Simulation summary

crystal  symmetry  method  magnetic moment per formula unit [μB]
GeSi₂O₆  P4/mmm  r2SCAN meta-GGA  0.00
Cr7N  P4/nmm  r2SCAN meta-GGA  0.00